r2SCAN gives GaAgCa2 (Fm-3m, No. 225) a mean Bader basin volume (Ca) of 14.9 Å³, a mean Bader basin volume (Ag) of 33.5 Å³ and a mean Bader basin volume (Ga) of 35.4 Å³.
r2SCAN gives Cu4PtLa (P-6m2, No. 187) a mean Bader basin volume (La) of 20.7 Å³, a mean Bader basin volume (Pt) of 20.6 Å³ and a mean Bader basin volume (Cu) of 14.0 Å³.
r2SCAN predicts that Ni15Al4Si (P4/mmm) has a mean Bader basin volume (Ni) of 12.4 Å³, a mean Bader basin volume (Al) of 5.0 Å³ and a mean Bader basin volume (Si) of 10.8 Å³.
r2SCAN gives Zn2Fe6B (Fm-3m, No. 225) a mean Bader basin volume (Fe) of 11.7 Å³, a mean Bader basin volume (Zn) of 12.8 Å³ and a mean Bader basin volume (B) of 8.8 Å³.
r2SCAN predicts that CrMnFe2N (P4/mmm) has a mean Bader basin volume (Cr) of 11.3 Å³, a mean Bader basin volume (Mn) of 13.6 Å³, a mean Bader basin volume (Fe) of 11.9 Å³ and a mean Bader basin volume (N) of 8.8 Å³.
r²SCAN+rVV10 predicts that Tl2AgCaBr5 (Cmc21) has a mean Bader basin volume (Tl) of 30.8 Å³, a mean Bader basin volume (Ag) of 22.7 Å³, a mean Bader basin volume (Ca) of 13.9 Å³ and a mean Bader basin volume (Br) of 35.7 Å³.
r2SCAN predicts that Ir4FeY2B4 (Fmmm, No. 69) has a mean Bader basin volume (Y) of 13.8 Å³, a mean Bader basin volume (Fe) of 11.9 Å³, a mean Bader basin volume (Ir) of 18.0 Å³ and a mean Bader basin volume (B) of 8.3 Å³.
r2SCAN predicts that KGa(PO4)F (Pna21) has a mean Bader basin volume (K) of 19.5 Å³, a mean Bader basin volume (Ga) of 6.7 Å³, a mean Bader basin volume (P) of 2.8 Å³, a mean Bader basin volume (O) of 15.2 Å³ and a mean Bader basin volume (F) of 13.0 Å³.
r2SCAN gives FeWGe (F-43m, No. 216) a mean Bader basin volume (W) of 15.8 Å³, a mean Bader basin volume (Fe) of 12.2 Å³ and a mean Bader basin volume (Ge) of 15.6 Å³.
r2SCAN gives Ga4Cu3Sr2Ge (P-4m2, No. 115) a mean Bader basin volume (Sr) of 18.3 Å³, a mean Bader basin volume (Cu) of 18.1 Å³, a mean Bader basin volume (Ga) of 19.5 Å³ and a mean Bader basin volume (Ge) of 22.4 Å³.
r2SCAN predicts that YCu4Sn (F-43m) has a mean Bader basin volume (Y) of 14.5 Å³, a mean Bader basin volume (Cu) of 14.3 Å³ and a mean Bader basin volume (Sn) of 22.6 Å³.
r2SCAN predicts that TaZnAcO5 (C2/c, No. 15) has a mean Bader basin volume (Zn) of 10.9 Å³, a mean Bader basin volume (Ac) of 21.8 Å³, a mean Bader basin volume (Ta) of 8.9 Å³ and a mean Bader basin volume (O) of 14.1 Å³.
r²SCAN+rVV10 predicts that Ac3Na4SbS8 (R-3m, No. 166) has a mean Bader basin volume (Na) of 9.8 Å³, a mean Bader basin volume (Ac) of 24.4 Å³, a mean Bader basin volume (Sb) of 21.4 Å³ and a mean Bader basin volume (S) of 34.9 Å³.
r²SCAN+rVV10 gives C5H3N2S2 (P2_1, No. 4) a mean Bader basin volume (C) of 9.8 Å³, a mean Bader basin volume (H) of 5.8 Å³, a mean Bader basin volume (N) of 15.9 Å³ and a mean Bader basin volume (S) of 20.0 Å³.
r2SCAN predicts that Sn3MnNa4S8 (R-3m, No. 166) has a mean Bader basin volume (Na) of 9.3 Å³, a mean Bader basin volume (Mn) of 11.7 Å³, a mean Bader basin volume (Sn) of 16.5 Å³ and a mean Bader basin volume (S) of 29.8 Å³.
r²SCAN+rVV10 gives TlP2 (P2_1/c, No. 14) a mean Bader basin volume (Tl) of 32.6 Å³ and a mean Bader basin volume (P) of 21.7 Å³.